Calculated properties

Calculations on Pb2ZnF6 (#15) with HSE06 hybrid DFT yield a unit cell volume (36 atoms) of 529.9 Å³ and a volume per atom of 14.72 Å³.
With r2SCAN meta-GGA, we obtain for eta-Mn3N2 (I4/mmm) a unit cell volume of 105.8 Å³, a number of atoms in the cell of 10 and a volume per atom of 10.58 Å³.